{"compound": "a-Al₂O₃–AlHf interface", "method": "r²SCAN", "remark": "a learned potential made the glass; this method failed a lab check: effective work function on HfO₂", "EWF [eV]": 3.75}
{"compound": "Ba₃BP₃O₁₂", "space_group": "No. 73", "method": "HSE06", "high-frequency dielectric constant": 2.61, "n": 1.62, "double refraction": 0.030, "below-gap reflectance": 0.056, "clamped-ion polarisability [Å³ per formula unit]": 23.7}
{"compound": "LiAlI4", "space_group": "I-4", "system": "-0.5% biaxial strain in the (100) plane", "method": "HSE06", "volume [Å3/atom]": 43.3}
{"compound": "LaAu₂GeSi", "space_group": "No. 107", "method": "r²SCAN", "real part ε1 of the complex permittivity for 633 nm light": 5.0, "imaginary part of the dielectric constant at a wavelength of 633 nm": 19}
{"compound": "Fe₂AlO₄", "space_group": "No. 119", "method": "r²SCAN+U", "largest local spin moment inside an integration sphere [μB]": 3.77, "energy by which the best altermagnetic configuration is favored over the best non-altermagnetic one [meV per magnetic atom]": -11}
{"compound": "ZnInAsSe", "space_group": "No. 160", "system": "at 600 K", "method": "r²SCAN+rVV10", "cubic anharmonic force as a percentage of the harmonic force at classical thermal displacements": 28, "four-phonon share of heat-carrying phonon scattering in per cent": 27, "percentage of lattice thermal conductivity from wave-like tunnelling": 3}
{"compound": "mercury(II) sulfide (HgS)", "space_group": "No. 186", "method": "r²SCAN", "volumetric mass density [g/cm³]": 7.42, "ΔE vs. competing phases [meV atom⁻¹]": 31, "E_coh [eV per atom]": 1.92, "DOS at the Fermi level [per eV per atom]": 0.00, "measured": "HgS (cinnabar, P3121): density 8.18 g/cm³ (typical value for natural mineral); HgS (phase not stated): cohesive energy 391 kJ/mol (heats of formation)"}
{"compound": "CuP₁₅", "space_group": "No. 2", "method": "r²SCAN+rVV10", "effective hole mass 30° away from the [111̄] direction [m₀]": 0.58, "effective hole mass 20° away from the [11̄0] direction [m₀]": 2.2, "effective hole mass 13° away from the [101] direction [m₀]": 3.5}
{"compound": "Ba₂Rh₃IrSb₄", "space_group": "No. 115", "method": "r²SCAN", "magnetization M [μB per atom]": 0.00}
{"compound": "iron(III) oxide bromide (FeOBr)", "space_group": "No. 59", "method": "HSE06", "computed band gap Eg [eV]": 2.28}
{"compound": "Pm-3m LuPd(100) on Pbca ZnAs(100)", "method": "r²SCAN+rVV10", "shortest interfacial contact distance [angstrom]": 2.71, "interfacial dipole energy [eV]": -0.96}
{"compound": "crednerite CuMnO₂", "system": "at 600 K", "method": "r²SCAN+U", "phonon frequency below which 50% of the heat is carried [cm⁻¹]": 69, "phonon frequency below which 90% of the heat is carried [cm⁻¹]": 253}
{"compound": "Zn₂GaPN₄", "space_group": "No. 82", "method": "HSE06", "computed minimum direct band gap [eV]": 4.41, "computed energy gap including spin-orbit interaction [eV]": 3.87}
{"compound": "PbCu₁₂Zn₆Ge₅S₂₄", "space_group": "No. 5", "method": "r²SCANh", "formation energy from the elements [eV per atom]": -0.59}
{"compound": "Ba₄PSe₂Cl", "space_group": "No. 10", "method": "r²SCAN+rVV10", "volume [Å3/atom]": 35.3}
{"compound": "ScCoGe", "space_group": "No. 62", "method": "r²SCAN", "B0 [GPa]": 116}
{"compound": "Hf₃IrN", "space_group": "No. 63", "method": "r²SCAN", "magnetization M [μB per atom]": 0.00}
{"compound": "IrSeI", "space_group": "No. 12", "method": "r²SCAN+rVV10", "computed minimum direct band gap [eV]": 1.01, "computed energy gap including spin-orbit interaction [eV]": 0.88}
{"compound": "SrCaAu₂Ga₂", "space_group": "No. 164", "system": "-2% uniaxial strain along [0001]", "method": "PET-OMAD-S (machine-learned potential)", "volume [Å3/atom]": 22.3}
{"compound": "SrMgBi2", "space_group": "I4/mmm", "method": "r²SCAN+rVV10", "formation energy from the elements [eV per atom]": -0.73}
{"compound": "PdPtNiGa", "space_group": "No. 129", "method": "MACE-MPA-0 (machine-learned potential)", "formation energy from the elements [eV per atom]": -0.42}
{"compound": "BeSiAsP", "space_group": "I212121", "method": "HSE06+SOC", "undoped electrical conductivity over relaxation time along the a axis at 900 K [×10¹⁸ per Ω m s]": 0.00062, "σbb/τ at zero doping and T = 900 K [×10¹⁸ per Ω m s]": 0.00057, "undoped electrical conductivity over relaxation time along the c axis at 900 K [×10¹⁸ per Ω m s]": 0.00080}
{"compound": "film of Ni(111) on ZrO₂(001) (tetragonal zirconia type)", "method": "r²SCAN+rVV10 with HSE06 band edges", "electron Schottky barrier [eV]": 1.40, "measured": "Ni on ZrO2: Schottky barrier for electrons 3.2 eV (ALD film on (100) Si, internal photoemission)"}
{"compound": "Y₂Sc₄Ge₃O₂", "space_group": "No. 139", "method": "r²SCAN", "principal EFG component Vzz at the O site [×10²¹ V/m²]": -0.24, "EFG asymmetry parameter η at the O site": 0.00, "O quadrupolar coupling magnitude [MHz]": 0.150, "highest nuclear quadrupole resonance frequency of oxygen [MHz]": 0.045}
{"compound": "Rh₃PdSb₂", "space_group": "No. 26", "method": "r²SCAN", "nearest-neighbour Rh–Sb distance [angstrom]": 2.56, "nearest-neighbour Pd–Sb distance [angstrom]": 2.70}
{"compound": "KInS2", "space_group": "C2", "method": "PET-MAD-S 1.6 (machine-learned potential)", "Voigt–Reuss–Hill shear modulus [GPa]": 6.40, "aggregate Young's modulus Y (VRH) [GPa]": 16.63, "VRH Poisson's ratio": 0.300, "speed of sound (longitudinal, polycrystalline) [km s⁻¹]": 2.930, "transverse sound velocity vt of the polycrystalline aggregate [km s⁻¹]": 1.566, "θD^el [K]": 159.7}
{"compound": "BiMg₂VO₆ (010) surface", "space_group": "No. 63", "system": "a half layer of O termination above BiMg₂, from the bulk band edges", "method": "r²SCAN", "surface ionization potential [eV]": 5.22}
{"compound": "Fm-3m PbSe(110) on F-43m InAs(110)", "method": "r²SCAN+rVV10 with HSE06 band edges", "barrier height for holes going from PbSe to InAs [eV]": 0.101}
{"compound": "La₈FeGa₂", "space_group": "No. 12", "method": "r²SCAN", "magnetization M [μB per atom]": 0.00}
{"compound": "Bi₂NiZrO₆", "space_group": "No. 14", "method": "r²SCAN+U", "vibrational Helmholtz free energy at 50 K [meV atom⁻¹]": 51, "vibrational Helmholtz free energy at 100 K [meV atom⁻¹]": 48, "vibrational Helmholtz free energy at 200 K [meV atom⁻¹]": 35, "vibrational Helmholtz free energy at 298 K [meV atom⁻¹]": 13, "vibrational Helmholtz free energy at 600 K [meV atom⁻¹]": -94, "vibrational Helmholtz free energy at 1000 K [meV atom⁻¹]": -292}
{"compound": "NbAs(101) on a LuPO₄(100) substrate", "method": "r²SCAN+rVV10", "remark": "this method failed a lab check: work of separation", "work of separation W_sep [J m-2]": 1.22}
{"compound": "strontium lanthanum gallate (SrLaGaO₄)", "space_group": "No. 107", "method": "r²SCAN", "principal EFG component Vzz at the Sr site [×10²¹ V/m²]": -4.99, "EFG asymmetry parameter η at the Sr site": 0.00, "Sr quadrupolar coupling magnitude [MHz]": 36.8, "highest nuclear quadrupole resonance frequency of strontium [MHz]": 6.14, "principal EFG component Vzz at the La site [×10²¹ V/m²]": -12.0, "EFG asymmetry parameter η at the La site": 0.00}